Simulation summary

Compound & Space group & Functional & Heat of formation [eV/atom] \\
\hline
Y$_2$Ni$_4$GeAs$_3$ & P-4m2 & SevenNet-0 (machine-learned potential) & -0.81 \\
GaAl$_4$Sb$_3$As$_2$ & R3m & MACE-MPA-0 (machine-learned potential) & -0.24 \\
Rb2PdAgF6 & Fm-3m & r²SCAN+rVV10 & -2.15 \\
Ag$_2$GeTe$_4$ & I-42m & r²SCAN+rVV10 & 0.04 \\